* FeGe2O4 (space group P4122, No. 91): r2SCAN+U Curie–Weiss temperature 19 K
* CaFe3(CO3)4 (space group R3, No. 146): r2SCAN+U Curie–Weiss temperature -12 K
* In7IrVO8 (indium iridium vanadium oxide) (space group F-43m, No. 216): r²SCAN Curie–Weiss temperature 1.1 K
* KAgMnI4 (space group I-4): r2SCAN+U+rVV10 Curie–Weiss temperature -5.8 K
* KWF6 (potassium tungsten fluoride) (space group P-1, No. 2): r2SCAN+U Curie–Weiss temperature -0.52 K
* Cs2MnF6 (cesium manganese fluoride) (space group Fm-3m, No. 225): r2SCAN+U Curie–Weiss temperature -0.67 K
* AuCrS4 (gold chromium sulfide) (space group P2/m, No. 10): r²SCAN Curie–Weiss temperature -74 K, maximum magnon velocity v_max 18 km/s, minimum spin-wave velocity 13 km/s
* Sr2NiF6 (strontium nickel fluoride) (space group P42/mnm, No. 136): r2SCAN+U Curie–Weiss temperature -0.28 K